First-principles data

## Zr2TaIr3 (space group Immm)
r2SCAN meta-GGA results
occupation n_4d per Zr atom: 2.9
occupied Zr 4d band center relative to the Fermi level: -2.80 eV
occupation n_5d per Ta atom: 3.8
occupied Ta 5d band center relative to the Fermi level: -3.93 eV
occupation n_5d per Ir atom: 7.9
occupied Ir 5d band center relative to the Fermi level: -3.42 eV

## Ba4Sr2Au (space group C2/m)
r2SCAN meta-GGA results
occupation n_5p per Ba atom: 6.0
occupied Ba 5p band center relative to the Fermi level: -14.66 eV
occupation n_5d per Au atom: 9.8
occupied Au 5d band center relative to the Fermi level: -4.96 eV

## Mg4NiPd (space group P4/mmm)
r2SCAN meta-GGA results
occupation n_3d per Ni atom: 9.1
occupied Ni 3d band center relative to the Fermi level: -1.56 eV
occupation n_4d per Pd atom: 9.7
occupied Pd 4d band center relative to the Fermi level: -3.32 eV

## Fe3Al5O12 (space group C2/m)
r2SCAN+U results
occupation n_3d per Fe atom: 5.7
DOS-weighted average of E − E_VBM over occupied Fe 3d states: -5.55 eV
occupation n_3p per Al atom: 0.6
DOS-weighted average of E − E_VBM over occupied Al 3p states: -4.30 eV
occupation n_2p per O atom: 5.2
DOS-weighted average of E − E_VBM over occupied O 2p states: -3.13 eV

## Ti3Al5 (space group Cmmm)
r2SCAN meta-GGA results
occupation n_3d per Ti atom: 3.0
occupied Ti 3d band center relative to the Fermi level: -1.55 eV
occupation n_3p per Al atom: 2.3
occupied Al 3p band center relative to the Fermi level: -3.51 eV

## Rb3Cr(OH)6 (space group R-3c)
r2SCAN+U results
occupation n_1s per H atom: 0.3
DOS-weighted average of E − E_VBM over occupied H 1s states: -5.80 eV

## HfTaNb2 (space group Fm-3m)
r2SCAN meta-GGA results
occupation n_5d per Hf atom: 3.0
occupied Hf 5d band center relative to the Fermi level: -1.63 eV
occupation n_5d per Ta atom: 3.9
occupied Ta 5d band center relative to the Fermi level: -1.54 eV
occupation n_4d per Nb atom: 4.3
occupied Nb 4d band center relative to the Fermi level: -1.59 eV

## LaCoAsN (space group P4/nmm)
r2SCAN meta-GGA results
occupation n_5d per La atom: 1.7
occupied La 5d band center relative to the Fermi level: -3.38 eV
occupation n_4f per La atom: 0.2
occupied La 4f band center relative to the Fermi level: -2.44 eV
occupation n_3d per Co atom: 8.0
occupied Co 3d band center relative to the Fermi level: -1.88 eV